{"compound": "Bi2CaO5", "space_group": "#63", "system": "n-type carriers", "method": "HSE06 with spin–orbit coupling", "thermoelectric power (TEP) at 600 K with doping of 1e+21 per cubic centimetre [μV K⁻¹]": -1}
{"compound": "Ag2HgSe2SnTe2", "space_group": "#5", "system": "n-type carriers", "method": "r2SCAN with spin–orbit coupling", "remark": "The undoped crystal's own electrons and holes change the coefficient by 10 μV/K or more up to 10¹⁸ per cm³ at 300 K, up to 10¹⁹ at 600 K and up to 10¹⁹ at 900 K, and the second set's often at heavier doping and lower temperature too. Those values hang on the gap, and on giving electrons and holes the same relaxation time. r2SCAN usually makes a gap too narrow. HSE06 gives these bands a gap of 0.32 eV", "thermoelectric power (TEP) at 600 K with doping of 1e+18 per cubic centimetre [μV K⁻¹]": -94, "thermoelectric power (TEP) at 600 K with doping of 1e+19 per cubic centimetre [μV K⁻¹]": -129, "thermoelectric power (TEP) at 600 K with doping of 1e+20 per cubic centimetre [μV K⁻¹]": -103}
{"compound": "Al2O4Sr", "space_group": "#5", "system": "mobile holes (h⁺)", "method": "HSE06 with spin–orbit coupling", "remark": "The holes are so heavy that they may hop rather than move in bands, which the calculation assumes", "thermoelectric power (TEP) at 600 K with doping of 1e+18 per cubic centimetre [μV K⁻¹]": 846, "thermoelectric power (TEP) at 600 K with doping of 1e+19 per cubic centimetre [μV K⁻¹]": 648, "thermoelectric power (TEP) at 600 K with doping of 1e+20 per cubic centimetre [μV K⁻¹]": 449, "thermoelectric power (TEP) at 600 K with doping of 1e+21 per cubic centimetre [μV K⁻¹]": 250}
{"compound": "S3Sb2", "space_group": "#2", "system": "n-type carriers", "method": "r2SCAN with spin–orbit coupling", "thermoelectric power (TEP) at 600 K with doping of 1e+18 per cubic centimetre [μV K⁻¹]": -573, "thermoelectric power (TEP) at 600 K with doping of 1e+19 per cubic centimetre [μV K⁻¹]": -376, "thermoelectric power (TEP) at 600 K with doping of 1e+20 per cubic centimetre [μV K⁻¹]": -193, "thermoelectric power (TEP) at 600 K with doping of 1e+21 per cubic centimetre [μV K⁻¹]": -65}
{"compound": "Li6Nb2O7", "space_group": "#2", "system": "mobile holes (h⁺)", "method": "HSE06 with spin–orbit coupling", "thermoelectric power (TEP) at 600 K with doping of 1e+18 per cubic centimetre [μV K⁻¹]": 732, "thermoelectric power (TEP) at 600 K with doping of 1e+19 per cubic centimetre [μV K⁻¹]": 534, "thermoelectric power (TEP) at 600 K with doping of 1e+20 per cubic centimetre [μV K⁻¹]": 336, "thermoelectric power (TEP) at 600 K with doping of 1e+21 per cubic centimetre [μV K⁻¹]": 143}
{"compound": "CuSbSrTe3", "space_group": "#11", "system": "n-type carriers", "method": "HSE06 with spin–orbit coupling", "thermoelectric power (TEP) at 600 K with doping of 1e+18 per cubic centimetre [μV K⁻¹]": -485, "thermoelectric power (TEP) at 600 K with doping of 1e+19 per cubic centimetre [μV K⁻¹]": -290, "thermoelectric power (TEP) at 600 K with doping of 1e+20 per cubic centimetre [μV K⁻¹]": -123, "thermoelectric power (TEP) at 600 K with doping of 1e+21 per cubic centimetre [μV K⁻¹]": -45}
{"compound": "Ca3Pb", "space_group": "#221", "system": "n-type carriers", "method": "r2SCAN with spin–orbit coupling", "remark": "The undoped crystal's own electrons and holes change the coefficient by 10 μV/K or more up to 10²⁰ per cm³ at 300 K, up to 10²⁰ at 600 K and up to 10²⁰ at 900 K, and the second set's often at heavier doping and lower temperature too. Those values hang on the overlap, and on giving electrons and holes the same relaxation time. r2SCAN can close a real gap. HSE06 gives these bands no gap", "thermoelectric power (TEP) at 600 K with doping of 1e+18 per cubic centimetre [μV K⁻¹]": -23, "thermoelectric power (TEP) at 600 K with doping of 1e+19 per cubic centimetre [μV K⁻¹]": -24, "thermoelectric power (TEP) at 600 K with doping of 1e+20 per cubic centimetre [μV K⁻¹]": -33, "thermoelectric power (TEP) at 600 K with doping of 1e+21 per cubic centimetre [μV K⁻¹]": -41}
{"compound": "B4BaO12Sb2", "space_group": "#15", "system": "n-type carriers", "method": "r2SCAN with spin–orbit coupling", "thermoelectric power (TEP) at 600 K with doping of 1e+18 per cubic centimetre [μV K⁻¹]": -540, "thermoelectric power (TEP) at 600 K with doping of 1e+19 per cubic centimetre [μV K⁻¹]": -344, "thermoelectric power (TEP) at 600 K with doping of 1e+20 per cubic centimetre [μV K⁻¹]": -163}
{"compound": "Ba2BiO6V", "space_group": "#36", "system": "mobile holes (h⁺)", "method": "r2SCAN with spin–orbit coupling", "remark": "The holes are so heavy that they may hop rather than move in bands, which the calculation assumes", "thermoelectric power (TEP) at 600 K with doping of 1e+18 per cubic centimetre [μV K⁻¹]": 748, "thermoelectric power (TEP) at 600 K with doping of 1e+19 per cubic centimetre [μV K⁻¹]": 549, "thermoelectric power (TEP) at 600 K with doping of 1e+20 per cubic centimetre [μV K⁻¹]": 350, "thermoelectric power (TEP) at 600 K with doping of 1e+21 per cubic centimetre [μV K⁻¹]": 146}
{"compound": "Bi2O6Sr", "space_group": "#193", "system": "n-type carriers", "method": "HSE06 with spin–orbit coupling", "thermoelectric power (TEP) at 600 K with doping of 1e+18 per cubic centimetre [μV K⁻¹]": -479, "thermoelectric power (TEP) at 600 K with doping of 1e+19 per cubic centimetre [μV K⁻¹]": -284, "thermoelectric power (TEP) at 600 K with doping of 1e+20 per cubic centimetre [μV K⁻¹]": -118}
{"compound": "antipolar orthorhombic O2Zr", "system": "mobile holes (h⁺)", "method": "HSE06 with spin–orbit coupling", "thermoelectric power (TEP) at 600 K with doping of 1e+18 per cubic centimetre [μV K⁻¹]": 742, "thermoelectric power (TEP) at 600 K with doping of 1e+19 per cubic centimetre [μV K⁻¹]": 544, "thermoelectric power (TEP) at 600 K with doping of 1e+20 per cubic centimetre [μV K⁻¹]": 345, "thermoelectric power (TEP) at 600 K with doping of 1e+21 per cubic centimetre [μV K⁻¹]": 147}
{"compound": "GaLa5Se8", "space_group": "#82", "system": "mobile holes (h⁺)", "method": "r2SCAN with spin–orbit coupling", "thermoelectric power (TEP) at 600 K with doping of 1e+18 per cubic centimetre [μV K⁻¹]": 636, "thermoelectric power (TEP) at 600 K with doping of 1e+19 per cubic centimetre [μV K⁻¹]": 438, "thermoelectric power (TEP) at 600 K with doping of 1e+20 per cubic centimetre [μV K⁻¹]": 243, "thermoelectric power (TEP) at 600 K with doping of 1e+21 per cubic centimetre [μV K⁻¹]": 69}
{"compound": "Ca2Ge3O8", "space_group": "#12", "system": "n-type carriers", "method": "r2SCAN with spin–orbit coupling", "thermoelectric power (TEP) at 600 K with doping of 1e+18 per cubic centimetre [μV K⁻¹]": -465, "thermoelectric power (TEP) at 600 K with doping of 1e+19 per cubic centimetre [μV K⁻¹]": -271, "thermoelectric power (TEP) at 600 K with doping of 1e+20 per cubic centimetre [μV K⁻¹]": -105}
{"compound": "CuFSeSn", "space_group": "#129", "system": "mobile holes (h⁺)", "method": "HSE06 with spin–orbit coupling", "thermoelectric power (TEP) at 600 K with doping of 1e+18 per cubic centimetre [μV K⁻¹]": 695, "thermoelectric power (TEP) at 600 K with doping of 1e+19 per cubic centimetre [μV K⁻¹]": 496, "thermoelectric power (TEP) at 600 K with doping of 1e+20 per cubic centimetre [μV K⁻¹]": 300, "thermoelectric power (TEP) at 600 K with doping of 1e+21 per cubic centimetre [μV K⁻¹]": 119}
{"compound": "NbPt2Sn2Y", "space_group": "#31", "system": "n-type carriers", "method": "r2SCAN with spin–orbit coupling", "remark": "The undoped crystal's own electrons and holes change the coefficient by 10 μV/K or more up to 10¹⁸ per cm³ at 600 K and up to 10¹⁹ at 900 K, and the second set's often at heavier doping and lower temperature too. Those values hang on the gap, and on giving electrons and holes the same relaxation time. HSE06 gives these bands a gap of 0.93 eV", "thermoelectric power (TEP) at 600 K with doping of 1e+18 per cubic centimetre [μV K⁻¹]": -539, "thermoelectric power (TEP) at 600 K with doping of 1e+19 per cubic centimetre [μV K⁻¹]": -439, "thermoelectric power (TEP) at 600 K with doping of 1e+20 per cubic centimetre [μV K⁻¹]": -248, "thermoelectric power (TEP) at 600 K with doping of 1e+21 per cubic centimetre [μV K⁻¹]": -94}
{"compound": "DyVO4", "space_group": "I41/amd", "system": "electrons", "method": "HSE06", "thermoelectric power (TEP) at 600 K with doping of 1e+18 per cubic centimetre [μV K⁻¹]": -598, "thermoelectric power (TEP) at 600 K with doping of 1e+19 per cubic centimetre [μV K⁻¹]": -400, "thermoelectric power (TEP) at 600 K with doping of 1e+20 per cubic centimetre [μV K⁻¹]": -210, "thermoelectric power (TEP) at 600 K with doping of 1e+21 per cubic centimetre [μV K⁻¹]": -69}
{"compound": "Li8O6Pt", "space_group": "#148", "system": "mobile holes (h⁺)", "method": "HSE06 with spin–orbit coupling", "remark": "The holes are so heavy that they may hop rather than move in bands, which the calculation assumes", "thermoelectric power (TEP) at 600 K with doping of 1e+18 per cubic centimetre [μV K⁻¹]": 822, "thermoelectric power (TEP) at 600 K with doping of 1e+19 per cubic centimetre [μV K⁻¹]": 623, "thermoelectric power (TEP) at 600 K with doping of 1e+20 per cubic centimetre [μV K⁻¹]": 425, "thermoelectric power (TEP) at 600 K with doping of 1e+21 per cubic centimetre [μV K⁻¹]": 223}
{"compound": "BiSb7Te12", "space_group": "#12", "system": "mobile holes (h⁺)", "method": "HSE06", "thermoelectric power (TEP) at 600 K with doping of 1e+18 per cubic centimetre [μV K⁻¹]": 455, "thermoelectric power (TEP) at 600 K with doping of 1e+19 per cubic centimetre [μV K⁻¹]": 303, "thermoelectric power (TEP) at 600 K with doping of 1e+20 per cubic centimetre [μV K⁻¹]": 177, "thermoelectric power (TEP) at 600 K with doping of 1e+21 per cubic centimetre [μV K⁻¹]": 57}
{"compound": "Ga4O8Si", "space_group": "#12", "system": "n-type carriers", "method": "HSE06 with spin–orbit coupling", "thermoelectric power (TEP) at 600 K with doping of 1e+18 per cubic centimetre [μV K⁻¹]": -440, "thermoelectric power (TEP) at 600 K with doping of 1e+19 per cubic centimetre [μV K⁻¹]": -246, "thermoelectric power (TEP) at 600 K with doping of 1e+20 per cubic centimetre [μV K⁻¹]": -89}
{"compound": "Ba3F3N", "space_group": "#11", "system": "mobile holes (h⁺)", "method": "r2SCAN with spin–orbit coupling", "remark": "The undoped crystal's own electrons and holes change the coefficient by 10 μV/K or more up to 10¹⁸ per cm³ at 900 K, and the second set's often at heavier doping and lower temperature too. Those values hang on the gap, and on giving electrons and holes the same relaxation time. r2SCAN usually makes a gap too narrow. HSE06 gives these bands a gap of 2.27 eV", "thermoelectric power (TEP) at 600 K with doping of 1e+18 per cubic centimetre [μV K⁻¹]": 782, "thermoelectric power (TEP) at 600 K with doping of 1e+19 per cubic centimetre [μV K⁻¹]": 584, "thermoelectric power (TEP) at 600 K with doping of 1e+20 per cubic centimetre [μV K⁻¹]": 386, "thermoelectric power (TEP) at 600 K with doping of 1e+21 per cubic centimetre [μV K⁻¹]": 187}
{"compound": "FPtS4", "space_group": "#2", "system": "mobile holes (h⁺)", "method": "HSE06 with spin–orbit coupling", "thermoelectric power (TEP) at 600 K with doping of 1e+18 per cubic centimetre [μV K⁻¹]": 677, "thermoelectric power (TEP) at 600 K with doping of 1e+19 per cubic centimetre [μV K⁻¹]": 480, "thermoelectric power (TEP) at 600 K with doping of 1e+20 per cubic centimetre [μV K⁻¹]": 289, "thermoelectric power (TEP) at 600 K with doping of 1e+21 per cubic centimetre [μV K⁻¹]": 127}
{"compound": "Mg2OS", "space_group": "#59", "system": "n-type carriers", "method": "r2SCAN with spin–orbit coupling", "thermoelectric power (TEP) at 600 K with doping of 1e+18 per cubic centimetre [μV K⁻¹]": -528, "thermoelectric power (TEP) at 600 K with doping of 1e+19 per cubic centimetre [μV K⁻¹]": -332, "thermoelectric power (TEP) at 600 K with doping of 1e+20 per cubic centimetre [μV K⁻¹]": -157, "thermoelectric power (TEP) at 600 K with doping of 1e+21 per cubic centimetre [μV K⁻¹]": -56}
{"compound": "CuAlOSe", "space_group": "P4/nmm", "system": "electrons", "method": "HSE06 with spin–orbit coupling", "thermoelectric power (TEP) at 600 K with doping of 1e+18 per cubic centimetre [μV K⁻¹]": 65, "thermoelectric power (TEP) at 600 K with doping of 1e+19 per cubic centimetre [μV K⁻¹]": 64, "thermoelectric power (TEP) at 600 K with doping of 1e+20 per cubic centimetre [μV K⁻¹]": 53, "thermoelectric power (TEP) at 600 K with doping of 1e+21 per cubic centimetre [μV K⁻¹]": -46}
{"compound": "LaN3Y2", "space_group": "#12", "system": "mobile holes (h⁺)", "method": "HSE06 with spin–orbit coupling", "thermoelectric power (TEP) at 600 K with doping of 1e+18 per cubic centimetre [μV K⁻¹]": 692, "thermoelectric power (TEP) at 600 K with doping of 1e+19 per cubic centimetre [μV K⁻¹]": 495, "thermoelectric power (TEP) at 600 K with doping of 1e+20 per cubic centimetre [μV K⁻¹]": 306, "thermoelectric power (TEP) at 600 K with doping of 1e+21 per cubic centimetre [μV K⁻¹]": 145}
{"compound": "CuGaSeTe", "space_group": "#9", "system": "n-type carriers", "method": "r2SCAN with spin–orbit coupling", "remark": "The undoped crystal's own electrons and holes change the coefficient by 10 μV/K or more up to 10¹⁸ per cm³ at 900 K, and the second set's often at heavier doping and lower temperature too. Those values hang on the gap, and on giving electrons and holes the same relaxation time. r2SCAN usually makes a gap too narrow. HSE06 gives these bands a gap of 1.26 eV", "thermoelectric power (TEP) at 600 K with doping of 1e+18 per cubic centimetre [μV K⁻¹]": -284, "thermoelectric power (TEP) at 600 K with doping of 1e+19 per cubic centimetre [μV K⁻¹]": -134, "thermoelectric power (TEP) at 600 K with doping of 1e+20 per cubic centimetre [μV K⁻¹]": -104}
{"compound": "Sr2YAlS5", "space_group": "Cmc21", "system": "holes", "method": "r2SCAN with spin–orbit coupling", "thermoelectric power (TEP) at 600 K with doping of 1e+18 per cubic centimetre [μV K⁻¹]": 635, "thermoelectric power (TEP) at 600 K with doping of 1e+19 per cubic centimetre [μV K⁻¹]": 437, "thermoelectric power (TEP) at 600 K with doping of 1e+20 per cubic centimetre [μV K⁻¹]": 248, "thermoelectric power (TEP) at 600 K with doping of 1e+21 per cubic centimetre [μV K⁻¹]": 109}
{"compound": "Cl3CuRb2", "space_group": "#62", "system": "n-type carriers", "method": "r2SCAN with spin–orbit coupling", "thermoelectric power (TEP) at 600 K with doping of 1e+18 per cubic centimetre [μV K⁻¹]": -479, "thermoelectric power (TEP) at 600 K with doping of 1e+19 per cubic centimetre [μV K⁻¹]": -284, "thermoelectric power (TEP) at 600 K with doping of 1e+20 per cubic centimetre [μV K⁻¹]": -116}
{"compound": "ZnSnSb2", "space_group": "I-42d", "system": "holes", "method": "r2SCAN with spin–orbit coupling", "remark": "The undoped crystal's own electrons and holes change the coefficient by 10 μV/K or more up to 10¹⁸ per cm³ at 300 K, up to 10¹⁹ at 600 K and up to 10²⁰ at 900 K, and the second set's often at heavier doping and lower temperature too. Those values, of which some even have their sign reversed, hang on the gap, and on giving electrons and holes the same relaxation time. r2SCAN usually makes a gap too narrow", "thermoelectric power (TEP) at 600 K with doping of 1e+18 per cubic centimetre [μV K⁻¹]": -83, "thermoelectric power (TEP) at 600 K with doping of 1e+19 per cubic centimetre [μV K⁻¹]": 162, "thermoelectric power (TEP) at 600 K with doping of 1e+20 per cubic centimetre [μV K⁻¹]": 121}
{"compound": "K2Ag4S3", "space_group": "C2/m", "system": "holes", "method": "r2SCAN with spin–orbit coupling", "remark": "The undoped crystal's own electrons and holes change the coefficient by 10 μV/K or more up to 10¹⁹ per cm³ at 600 K and up to 10¹⁹ at 900 K, and the second set's often at heavier doping and lower temperature too. Those values hang on the gap, and on giving electrons and holes the same relaxation time. r2SCAN usually makes a gap too narrow. HSE06 gives these bands a gap of 0.88 eV", "thermoelectric power (TEP) at 600 K with doping of 1e+18 per cubic centimetre [μV K⁻¹]": 200, "thermoelectric power (TEP) at 600 K with doping of 1e+19 per cubic centimetre [μV K⁻¹]": 361, "thermoelectric power (TEP) at 600 K with doping of 1e+20 per cubic centimetre [μV K⁻¹]": 184, "thermoelectric power (TEP) at 600 K with doping of 1e+21 per cubic centimetre [μV K⁻¹]": 52}
{"compound": "ordered ZnSn0.5Ge0.5N2", "space_group": "#82", "system": "mobile holes (h⁺)", "method": "HSE06 with spin–orbit coupling", "thermoelectric power (TEP) at 600 K with doping of 1e+18 per cubic centimetre [μV K⁻¹]": 737, "thermoelectric power (TEP) at 600 K with doping of 1e+19 per cubic centimetre [μV K⁻¹]": 539, "thermoelectric power (TEP) at 600 K with doping of 1e+20 per cubic centimetre [μV K⁻¹]": 342, "thermoelectric power (TEP) at 600 K with doping of 1e+21 per cubic centimetre [μV K⁻¹]": 158}
{"compound": "GeO6SnTi", "space_group": "#163", "system": "mobile holes (h⁺)", "method": "HSE06 with spin–orbit coupling", "thermoelectric power (TEP) at 600 K with doping of 1e+18 per cubic centimetre [μV K⁻¹]": 770, "thermoelectric power (TEP) at 600 K with doping of 1e+19 per cubic centimetre [μV K⁻¹]": 572, "thermoelectric power (TEP) at 600 K with doping of 1e+20 per cubic centimetre [μV K⁻¹]": 375, "thermoelectric power (TEP) at 600 K with doping of 1e+21 per cubic centimetre [μV K⁻¹]": 188}
{"compound": "Ba3Nb2O9Sr", "space_group": "#164", "system": "n-type carriers", "method": "r2SCAN with spin–orbit coupling", "thermoelectric power (TEP) at 600 K with doping of 1e+18 per cubic centimetre [μV K⁻¹]": -746, "thermoelectric power (TEP) at 600 K with doping of 1e+19 per cubic centimetre [μV K⁻¹]": -548, "thermoelectric power (TEP) at 600 K with doping of 1e+20 per cubic centimetre [μV K⁻¹]": -350, "thermoelectric power (TEP) at 600 K with doping of 1e+21 per cubic centimetre [μV K⁻¹]": -156}